Task: estimate the r2SCAN result for CuGa₂Se₃S (P1).
Answer: Drude plasma energy ħΩ_p 2.44 eV, rms electron group velocity at E_F 2.54 ×10⁵ m/s, bulk resistivity × electron mean free path 22.8 ×10⁻¹⁶ Ω m², ħω_p,min 2.23 eV, largest principal plasma frequency 2.63 eV and resistivity–mean free path product along the best axis 20.1 ×10⁻¹⁶ Ω m²

Q: What does HSE06 give for CsPF6 (R-3m)?
A: The calculated minimum direct band gap is 10.02 eV and the calculated E_g (with SOC) is 9.89 eV.

Q: What does r2SCAN+U give for CaCo2O2(PO4)2 (Fddd)?
A: The crystallographic density D_x is 3.97 g cm⁻³.

In experiments on unstrained SiC (2H, P63mc), the electronic permittivity is 6.51 (in the basal plane) and the refractive index is 2.6686 (at 500 nm).
Q: What does r2SCAN+D4 give for 2H-SiC (+4.5% shear strain between [1-100] and [11-20])?
A: The min. optical phonon freq. at Γ (imag. as negative) is 267.2 cm-1, the mean clamped-ion dielectric constant is 6.591 and the orientationally averaged refractive index in the long-wavelength limit is 2.567.